compound	space group	system	theory	result
(10-11) rhombohedral Hf₄C₃N surface	R-3m	outermost layer a half layer of N, subsurface Hf	r2SCAN meta-GGA	outward displacement of the outermost N atoms relative to the slab centre -0.33 Å
monoclinic Cr₂MoO₈	Cm	-	r2SCAN+U+rVV10	energy of exfoliation 22.6 meV/Å²; exfoliation energy per atom 68 meV atom⁻¹; vacuum potential jump across the isolated layer 0.56 eV; vertical distance between the top and bottom atoms of a layer 4.34 Å
K3Ba2PaO6	C2/m	-	r2SCAN meta-GGA	closest Pa–O contact distance 2.21 Å; closest Ba–O contact distance 2.69 Å; closest K–O contact distance 2.74 Å
cubic Gd₃Te₄	I-43d	-	r2SCAN meta-GGA	calculated bandgap energy 0.00 eV
double perovskite Sr₂CaUO₆	-	-	r2SCAN shifted to the HSE06 gap	zero-frequency electronic refractive index 1.91; electronic part of the relative permittivity (ε_el) 3.66; n at 589 nm 1.95; Δn(λ → ∞) 0.018; Δn(589 nm) 0.019; ν_d 36
orthorhombic Mg₂Au₃Zn₂	Cmmm	-	r2SCAN meta-GGA	wavelength of the reflectance dip 690 nm; reflectivity at the bottom of the spectral dip 77 %
cubic PbSe(100)/hexagonal MoTe₂(0001) junction	-	-	r2SCAN+rVV10	work of separation 0.41 J/m²; shortest nearest-neighbor distance across the interface 3.75 Å; interfacial dipole energy -0.08 eV
tetragonal Ba₈Hf₆O₁₉	P4/mmm	-	r2SCAN meta-GGA	modulus of rigidity (G) 77 GPa; E-modulus 193 GPa